Computed values

## HgZnS$_2$ in Pmn2$_1$
r²SCAN results
remark: signs depend on the cell's orientation
d$_{33}$ (SHG): -34.7 pm/V
d$_{31}$ (SHG): 13.6 pm/V
d$_{32}$ (SHG): 12.2 pm/V

## phosphorene/PtTeS heterobilayer
r2SCAN+rVV10 with HSE06 band edges results
remark: unreliable, as it has next to no gap
conduction-band edge of the top layer above that of the bottom layer: 1.16 eV

## Sc$_3$Ru$_3$Ge$_2$Si(10$\bar{1}$0) slab in P$\bar{6}$2m, 17.9 Å film
r²SCAN results
specific surface energy: 2.08 J m⁻²

## SmZnTl(11$\bar{2}$1) slab in P6$_3$/mmc, outermost layer a half layer of ZnTl, subsurface Sm
r²SCAN results
E$_{vac}$ − E$_F$: 3.59 eV

## InGaAs2 in I-42d
r²SCAN results
m$_h$* (Fröhlich model): 0.38 mₑ
Fröhlich-model mass m* of conduction electrons: 0.033 mₑ

## Sr2Pd4AgIn3 in P-4m2
r²SCAN results
PDOS(E$_F$) of strontium 4d orbitals per eV per atom of Sr: 0.43
PDOS(E$_F$) of palladium 4d orbitals per eV per atom of Pd: 0.21
PDOS(E$_F$) of silver 4d orbitals per eV per atom of Ag: 0.051
PDOS(E$_F$) of indium 5s orbitals per eV per atom of In: 0.076
PDOS(E$_F$) of indium 5p orbitals per eV per atom of In: 0.67

## Co$_3$CuGa$_4$ in Im$\bar{3}$m
r2SCAN+D3 results
bulk modulus B: 173 GPa

## ZnAlON in Pmc2$_1$, valence-band holes
r2SCAN + SOC results
absolute Seebeck coefficient S(T = 600 K) at doping level N = 1e+18 cm⁻³: 700 μV/K
absolute Seebeck coefficient S(T = 600 K) at doping level N = 1e+19 cm⁻³: 502 μV/K
absolute Seebeck coefficient S(T = 600 K) at doping level N = 1e+20 cm⁻³: 305 μV/K
absolute Seebeck coefficient S(T = 600 K) at doping level N = 1e+21 cm⁻³: 123 μV/K

## Hf$_2$GeN in P6$_3$/mmc
Meep, on r2SCAN results
wire-grid ER (365 nm): 29.8 dB
TM transmittance of the wire grid at 365 nm: 67 %

## BaAg$_2$In$_3$ in Cmcm
r²SCAN results
⟨V$_{Bader}$⟩(Ba): 30.8 Å3
⟨V$_{Bader}$⟩(Ag): 22.8 Å3
⟨V$_{Bader}$⟩(In): 26.9 Å3

## In$_3$Ga$_3$Sn$_8$ in Immm
r²SCAN results
PDOS(E$_F$) of indium 5s orbitals per eV per atom of In: 0.14
PDOS(E$_F$) of indium 5p orbitals per eV per atom of In: 0.34
PDOS(E$_F$) of gallium 4s orbitals per eV per atom of Ga: 0.13
PDOS(E$_F$) of gallium 4p orbitals per eV per atom of Ga: 0.23
PDOS(E$_F$) of tin 5s orbitals per eV per atom of Sn: 0.078
PDOS(E$_F$) of tin 5p orbitals per eV per atom of Sn: 0.45

## Al2GeS in I-42d, -1% biaxial strain in the (110) plane
PBE0+SOC results
lowest Γ-point phonon frequency excluding acoustic modes (imaginary reported as negative): 99.43 cm-1

## sillenite-type Bi$_{12}$TiO$_{20}$, Bi$_{i}$
r2SCAN with HSE06 band edges results
remark: further charges may be stable
ε(+/3+) − E$_v$: 2.50 eV
E$_c$ − ε(+/3+): 1.03 eV

## NiCrO$_3$ in P$\bar{1}$
r2SCAN+U results
elastic stiffness C44: 102 GPa
elastic stiffness C55: 97.7 GPa
elastic stiffness C66: 110 GPa
elastic stiffness C14: 4.4 GPa
elastic stiffness C15: 3.4 GPa
elastic stiffness C16: -12.5 GPa

## ε-silver vanadium oxide in C2/m, F$_{O}$, site 4i at 0.18 0 0.02
r2SCAN with HSE06 band edges results
remark: further charges may be stable
number of unpaired electrons in the +1 charge state: 0.00
number of unpaired electrons in the 0 charge state: 1

## CdCl2-type anhydrous magnesium chloride, at 600 K
r2SCAN+rVV10 results
v$_{median}$ of heat carriers along the axis of smallest κ: 1.9 km s⁻¹
median relaxation time τ of the heat carriers in the most thermally resistive direction: 7.6 ps

## Ba$_3$HfZrTiO$_9$ in P3m1, +2% biaxial strain in the (0001) plane, other dimensions held
HSE results
lowest Γ-point phonon frequency excluding acoustic modes (imaginary reported as negative): -47.53 cm-1

## Sc$_5$In in Amm2
r²SCAN results
product of resistivity and electron mean free path along the least favourable axis: 219 ×10⁻¹⁶ Ω m²

## Pt2AuB2 in I4/mmm
r²SCAN results
PDOS(E$_F$) of platinum 5d orbitals per eV per atom of Pt: 0.15
PDOS(E$_F$) of gold 5d orbitals per eV per atom of Au: 0.062
PDOS(E$_F$) of boron 2p orbitals per eV per atom of B: 0.15

## Ca$_2$CoNpO$_6$ in P2$_1$/c
r2SCAN+U results
density-of-states mass of conduction electrons: 6.1 mₑ
effective density of states at the conduction band edge at room temperature: 3.8e+20 per cm³
energy separation to the next conduction band of the same spin: 0.00 eV
absolute energy difference between the majority- and minority-spin conduction band edges: 0.10 eV
effective mass (holes): 23 mₑ
valence-band density-of-states effective mass: 18 mₑ

## ThNI in P4/nmm, interstitial Th
r2SCAN+rVV10 with HSE06 band edges results
ε(3+/4+) − E$_v$: 1.00 eV
E$_c$ − ε(3+/4+): 2.71 eV
ε(2+/3+) − E$_v$: 1.84 eV
E$_c$ − ε(2+/3+): 1.87 eV
ε(+/2+) − E$_v$: 2.18 eV
E$_c$ − ε(+/2+): 1.54 eV

## CdZn$_4$Se$_5$ in I$\bar{4}$m2, H$_{i}$, in the growth that favours it most
r2SCAN with HSE06 band edges results
formation energy (charge +1, Fermi level at VBM): 0.76 eV
formation energy (charge -1, Fermi level at VBM): 4.00 eV

## Zn$_2$FeV$_3$O$_{11}$ in P$\bar{1}$
r2SCAN+U results
ΔH$_f$: -2.12 eV/atom

## Mg$_3$Pd$_2$Sn$_2$ in C2/m, 119Sn Mössbauer spectrum
r²SCAN results
δ(Sn) relative to CaSnO$_3$ or SnO$_2$: 1.85 mm/s
quadrupolar splitting for Sn: -1.90 mm/s
principal EFG component V$_{zz}$ at the Sn site: 22.8 ×10²¹ V/m²
asymmetry parameter η of the Sn EFG tensor: 0.18

## AgInCr$_4$Se$_8$(110) slab in F$\bar{4}$3m, outermost layer Cr, subsurface 2 Se, from the bulk band edges
r²SCAN results
surface electron affinity χ: 5.06 eV

## Ag$_7$BiSe$_6$ in R3
r²SCAN results
N(E$_F$) with SOC: 0.62 per eV per atom

## CoTeO$_4$ in P2$_1$/c, at 300 K
r2SCAN+U results
lattice thermal conductivity κ$_L$: 17 W/m·K
k$_L$ (no isotope scattering): 17 W/m·K
lattice thermal conductivity including grain-boundary scattering (100 nm grains): 10 W/m·K
lattice heat diffusivity: 6.1 mm²/s
heat capacity at constant volume (C$_v$): 2.74 MJ/(m³ K)
heat-capacity-weighted anharmonic phonon linewidth as a percentage of frequency: 1.0

## Y3RhIn3Ge2 in P-62m
r²SCAN results
rigidity modulus: 58.9 GPa
E: 145 GPa
Poisson ratio (ν): 0.23
crystallographic density D$_x$: 7.24 g cm⁻³
modulus of hydrostatic compression: 90.2 GPa
universal anisotropy index A^U: 0.20

## LiC5H3O2N4·2H2O in P1
r2SCAN+rVV10 results
density-of-states mass of conduction electrons: 3.3 mₑ
effective density of states at the conduction band edge at room temperature: 1.5e+20 per cm³
energy separation to the next conduction band: 1.04 eV
effective mass (holes): 8.5 mₑ
valence-band density-of-states effective mass: 7.5 mₑ
effective density of states at the valence band edge at room temperature: 5.2e+20 per cm³

## Cs$_2$MnSnTe$_4$ in Fddd
r2SCAN+rVV10 and PBEsol+U results
high-frequency relative permittivity: 6.75
ε$_{ionic}$: 3.12
optical refractive index: 2.60
refractive index anisotropy (Δn): 0.390
reflectance in the transparent region below the gap: 0.197
clamped-ion polarisability: 51.5 Å³ per formula unit

## Y$_4$CuIn in C2/c
r²SCAN results
principal EFG component V$_{zz}$ at the Cu site: -4.41 ×10²¹ V/m²
asymmetry parameter η of the Cu EFG tensor: 0.09
absolute value of the nuclear quadrupole coupling constant of copper: 23.5 MHz
highest Cu NQR frequency: 11.8 MHz
principal EFG component V$_{zz}$ at the In site: -7.96 ×10²¹ V/m²
asymmetry parameter η of the In EFG tensor: 0.93

## MnFe$_{15}$ in Pm$\bar{3}$m
r²SCAN results
principal EFG component V$_{zz}$ at the Mn site: 0.00 ×10²¹ V/m²